Q: What does HSE06+D3 give for B2 LaMg in Pm-3m?
A: The volume of the unit cell is 58.30 Å³, the number of formula units Z is 1 and the volume per atom is 29.15 Å³.

Task: estimate the r2SCAN meta-GGA result for rhombohedral YNi₂Cu in R3̄m.
Answer: volume of the unit cell (hexagonal axes) 191.2 Å³ and number of atoms in the cell 12

Q: What does DFT (PBEsol) give for rhombohedral In₅Al₂AsSb₆ in R3m?
A: The volume of the conventional unit cell (hexagonal axes) is 1347 Å³ and the number of atoms in the cell is 42.

Task: estimate the MACE-MPA-0 (machine-learned potential) result for orthorhombic Ta₅Pt₃ in Cmmm.
Answer: unit-cell volume (16 atoms) 269.0 Å³ and volume per atom 16.81 Å³

Task: estimate the MS2 result for monoclinic TiS₃ in P2₁/m.
Answer: volume of the unit cell 155.3 Å³, number of formula units Z 2 and volume per atom 19.41 Å³

Q: What does r2SCAN meta-GGA give for tetragonal ScCo₂Si₂ in P4/nmm?
A: The volume of the unit cell (10 atoms) is 133.6 Å³.

Task: estimate the r2SCAN meta-GGA result for orthorhombic Sr₃AsN in Pnma.
Answer: cell volume 527.2 Å³ and number of atoms in the cell 20

Q: What does r2SCAN+D3(BJ) give for N in C2/c?
A: The unit cell volume (8 atoms) is 156.7 Å³ and the volume per atom is 19.58 Å³.